Formula & Symmetry & Functional & Remark & Result \\
\hline
Mo₃S₃I & R3̄ & r2SCAN+rVV10 & - & unit cell volume (hexagonal axes, Z = 6) 842.9 Å³ \\
FeCo₃Sn₄ & Im3̄m & SevenNet-0 (machine-learned potential) & - & unit cell volume (16 atoms) 246.9 Å³ \\
NiBiTe & Pmn2₁ & r2SCAN & - & volume of the unit cell 140.0 Å³; number of atoms in the cell 6 \\
In₄GaAs₃Bi₂ & Imm2 & MACE-MPA-0 (machine-learned potential) & - & conventional cell volume (Z = 2) 518.1 Å³; volume per atom 25.91 Å³ \\
Sr₂BeAs₂ & Cmc2₁ & rMS-RPBEl & - & unit cell volume 551.3 Å³; number of formula units Z 4 \\
Cu₆Sb₃As & R3̄m & r2SCAN & - & unit cell volume (hexagonal axes) 597.8 Å³; number of formula units Z 3 \\
PrAuPb & P6₃mc & r2SCAN & doubtful: the cell isn't fully relaxed & unit cell volume 162.1 Å³; number of formula units Z 2 \\
vacancy-ordered double perovskite rubidium hexabromostannate(IV) & Fm3̄m & PBEsol & - & conventional cell volume (36 atoms) 1199 Å³ \\
LiAl₇ & Fm3̄m & r2SCAN & - & volume of the conventional unit cell 512.3 Å³; number of atoms in the cell 32 \\
HgGa4Sb4Te & Cm & r2SCAN+rVV10 & - & cell volume V (Z = 2) 592.6 Å³; volume per atom 29.63 Å³ \\
β-antimony(III,V) oxide & - & MACE-MPA-0 (machine-learned potential) & - & volume of the conventional unit cell (24 atoms) 332.2 Å³ \\
LiGeBr3 & Pna21 & r2SCAN & - & unit cell volume 645.0 Å³; number of formula units Z 4 \\